DFT results

formula & space group & case & theory & remark & result \\
\hline
FeLaP & #129 & - & r2SCAN+rVV10 & - & real part ε$_{1}$ of the complex permittivity for 633 nm light -0.11; optical dielectric constant (imaginary part, 633 nm) 16 \\
GeSbTe$_{3}$ & #160 & - & the Boltzmann equation for a metal (on r2SCAN's electron-phonon coupling, with PBEsol's spin-orbit correction) & relaxed again to a c axis 6% longer than its try's & r2SCAN electron mean free path at 300 K, including any spin-orbit correction 4.3 nm; ρ$_{ph}$(300 K) from r2SCAN with any SOC correction 59.83 uOhm cm \\
SnAgPd$_{2}$ & #225 & - & r²SCAN & - & R(450 nm) 30 %; R(550 nm) 47 %; R(633 nm) 60 %; R(650 nm) 66 % \\
a-Zr$_{0.36}$Hf$_{0.26}$Nb$_{0.23}$Al$_{0.15}$O$_{2.04}$ & - & - & r2SCAN+rVV10 & a learned potential made the glass & high-frequency dielectric constant 4.45; static dielectric constant 20.6 \\
In$_{2}$MgBa$_{2}$As$_{4}$ & #12 & - & r2SCAN+rVV10 & - & valence-band hole effective mass at an angle of 2° to c 0.20 m₀; effective mass of holes in the b direction 3.6 m₀; hole mass 2° off the bc-plane normal 6.6 m₀ \\
AlSi$_{2}$C$_{2}$N & #156 & - & r2SCAN+rVV10 & - & V/N 10.3 Å³ per atom \\
C$_{14}$H$_{11}$ClF$_{3}$N & #2 & - & r2SCAN+rVV10 & - & convex hull distance ΔE$_{hull}$ 221 meV atom⁻¹; atomisation energy per atom 5.05 eV atom⁻¹; density ρ 1.56 g/cm3 \\
NaCl-type TbN (100)/tetragonal SnO$_{2}$ (100) & - & - & r2SCAN+rVV10 with HSE06 band edges & 4f levels left out & valence band lineup (TbN measured from SnO$_{2}$) 3.55 eV; conduction band lineup (TbN measured from SnO$_{2}$) 1.43 eV \\
C$_{9}$H$_{10}$ClNO$_{3}$S & #2 & - & r2SCAN+rVV10 & - & mean net atomic charge of C from Bader analysis 0.15 e; mean net atomic charge of H from Bader analysis 0.12 e; mean net atomic charge of O from Bader analysis -1.33 e; mean net atomic charge of N from Bader analysis -1.44 e; mean net atomic charge of S from Bader analysis 3.11 e; mean net atomic charge of Cl from Bader analysis -0.29 e \\
Ca5As8 & C2/m & - & HSE06 & - & calculated band gap 1.18 eV \\
ZrHf$_{3}$Se$_{3}$Te$_{5}$ & #156 & at 4 gigapascals & rev-vdW-DF2 & - & V/N 25.3 Å³ per atom \\
ilmenite-type TiCoO$_{3}$(0001) & - & on: cation & r2SCAN+U & - & cation-site CO adsorption energy -0.87 eV; cation-site H$_{2}$O adsorption energy -0.94 eV; E$_{ads}$(CO) − E$_{ads}$(H$_{2}$O) on a metal or metalloid ion 0.07 eV \\